First-principles data

Formula & Space group & Functional & EFG V$_{zz}$ (Ba) [×10²¹ V/m²] & (V$_{xx}$ − V$_{yy}$)/V$_{zz}$ at the Ba site & abs(C$_Q$) for Ba [MHz] & Maximum barium nuclear quadrupole resonance (NQR) frequency [MHz] \\
\hline
BaSr5Mg4 & P4/mmm & r2SCAN & -5.81 & 0.00 & 33.1 & 16.6 \\